magnesium rhodium germanide Mg2Rh2Ge [Immm, #71] by r²SCAN -> average Bader charge of Mg 1.58 e, average Bader charge of Rh -1.59 e, average Bader charge of Ge 0.01 e
La5YAu4Hg2 [I4mm] by r2SCAN+SOC -> heat of formation -0.80 eV per atom
Mg5Te4S [I-4m2, #119] by r2SCAN and r2SCAN+rVV10 -> highest linear electro-optical (Pockels) coefficient 0.89 pm/V, maximum n³r 9.44 pm/V, highest n³r normalized by the relative permittivity in the field direction 1.30 pm/V
cadmium zinc sulfide CdZn3S4 [Pmn21, #31] by r²SCAN -> unit-cell parameter a 3.877 angstrom, length of lattice vector b 6.767 angstrom, unit-cell parameter c 12.77 angstrom, density 4.329 g/cm^3, average nearest-neighbor distance 2.359 angstrom, separation of the closest pair of atoms 2.321 angstrom
Zn2SiO4 [I-42d] by r²SCAN -> ∂Eg/∂p 35.6 meV/GPa, theoretical volume deformation potential of the band gap aV -5.32 eV, theoretical volume deformation potential of the minimum direct band gap -4.57 eV, hydrostatic bulk modulus 149 GPa
yttrium platinum germanide Y3Pt2Ge3 [Cmcm, #63] by r²SCAN -> 4d-projected local density of states at the Fermi level per eV per yttrium atom 0.30, 5d-projected local density of states at the Fermi level per eV per platinum atom 0.14, 4s-projected local density of states at the Fermi level per eV per germanium atom 0.015, 4p-projected local density of states at the Fermi level per eV per germanium atom 0.18
P6/mmm YSi2(10-10) on Fm-3m BaO(100) by r2SCAN+rVV10 (remark: this method failed a lab check: work of separation) -> work of separation W_sep 1.17 J/m^2
K2Pr2IrO7 [R-3c] by r²SCAN -> total magnetization excluding 4f moments 0.00 μB per formula unit
Y4Se3O4 [Amm2, #38] by r2SCAN+D3(BJ)-ATM -> heat of formation -3.16 eV per atom
V4C2AsS [P-6m2, #187] by r²SCAN -> principal EFG component Vzz at the C site 0.42 ×10²¹ V/m², carbon electric field gradient (EFG) asymmetry parameter 0.00, principal EFG component Vzz at the As site -10.3 ×10²¹ V/m², arsenic electric field gradient (EFG) asymmetry parameter 0.00, magnitude of e²qQ/h at the As site 77.3 MHz, highest NQR transition frequency for As 38.7 MHz
(103) intermetallic TcCo2In4 surface [P4/mmm, #123] by r²SCAN -> surface energy per unit area 1.34 J/m^2
intermetallic Nb2VPt [P42/mmc, #131] by r2SCAN + SOC -> V orbital moment for magnetization along the a axis -0.014 μ_B
intermetallic Pt8Cu2In [C2/m, #12] by r²SCAN -> ε2 at 3 eV excluding the intraband (Drude) term 12, ε2 at 5 eV excluding the intraband (Drude) term 5.1
intermetallic MnAl4 [Im-3m, #229], double counting: fixed, bands: r2scan, kelvin: 600 by r2SCAN+DMFT at 600 K with a fixed double counting, paramagnetic -> paramagnetic DMFT band gap 0.0 eV, m*/m_DFT from DMFT 1.35, DMFT Sommerfeld coefficient Cel/T per formula unit 11.2 mJ/(mol K²), largest PM-state long-lived site magnetic moment along one axis calculated with DMFT 0.47 μ_B, largest DMFT instantaneous local moment m_inst along the spin quantisation axis 1.89 μ_B
titanite-type CaAlTaO5, point defect N_O, Wyck. 4e, frac. coords [0, 0.07, 0.25] by r2SCAN with HSE06 band edges (remark: further charges may be stable) -> E_ZPL (electron capture, initial charge 0) 3.33 eV, lattice relaxation energy for electron capture by the 0 charge state 1.64 eV, mean phonon energy ħω for electron capture at q = 0 57 meV, lower bound to the Huang-Rhys S factor for electron capture at a centre in charge state 0 29.0, PL band maximum ħω_max for radiative capture of a CBM electron in charge state 0 1.69 eV
iridium tantalum oxide IrTaO4 [I41md, #109] by r2SCAN + SOC (remark: The undoped crystal's own electrons and holes change the coefficient by 10 μV/K or more up to 10¹⁸ per cm³ at 900 K, and the second set's often at heavier doping and lower temperature too. Those values hang on the gap, and on giving electrons and holes the same relaxation time. r2SCAN usually makes a gap too narrow. HSE06 gives these bands a gap of 2.34 eV) -> undoped conductivity σ divided by scattering time τ at 600 K 6.4e-05 ×10¹⁸ per Ω m s, undoped conductivity σ divided by scattering time τ at 900 K 0.0061 ×10¹⁸ per Ω m s
intermetallic Ca2MgAl2 [Immm, #71] by r²SCAN -> unscreened Drude plasma frequency ħω_p 4.53 eV, minimum unscreened plasma energy over polarizations 3.11 eV, ħω of the lowest plasmon 11.07 eV, localised surface plasmon Q factor (−ε1/ε2) for 633 nm light 1.0, solar absorptivity of the opaque material 33 %, daylight transmission at 10 nm thickness 42 %
amorphous 55Al2O3·23.3SiO2·21.7CaO by r2SCAN+rVV10 (remark: a learned potential made the glass) -> density 2.94 g/cm^3
potassium hydride K2H [P-3m1, #164] by phonons alone in r2SCAN, at 300 K -> electron MFP at 300 K from r²SCAN 42.3 nm
strontium gallium scandium sulfide SrGaScS4 [P4/nbm, #125], using the SrGaAlS4 cell parameters by GGA-PBEsol -> lowest q = 0 optical phonon frequency ν_opt (minus sign if imaginary) 51.47 cm⁻¹, direction-averaged optical dielectric constant 5.938, direction-averaged n(0) 2.437, ne − no 0.179
cesium thallium bromide Cs2TlBr5 [Pnma, #62] by r2SCAN+rVV10 shifted to the HSE06 gap -> RI (long-wavelength limit) 1.93, optical dielectric constant 3.74, real refractive index (589 nm) 2.08, static electronic birefringence 0.059, optical birefringence at 589 nm 0.129, direct absorption onset at α = 1 μm⁻¹ 2.34 eV
intermetallic BaZn [P63/mmc, #194] by r2SCAN+rVV10 -> mean atomic volume 39.0 Å^3/atom
low quartz (silicon dioxide), (Mg_Si + Na_i) complex by PBE0 (remark: the host may rearrange around Mg_Si–Na_i(+1); the host may rearrange around Mg_Si(0)) -> pair binding energy (Mg_Si^0 + Na_i^+1 → (Mg_Si–Na_i)^+1, positive if bound) 1.24 eV
sodium indium molybdenum oxide NaInMo2O8 [P-1, #2] by r²SCAN -> ratio of bulk to shear moduli (K/G) 2.41, longitudinal elastic wave velocity (vl) 3.75 km s⁻¹, transverse sound velocity 1.94 km s⁻¹, vm 2.17 km s⁻¹, Debye temperature TD 257 K, theoretical minimum κL 0.68 W/mK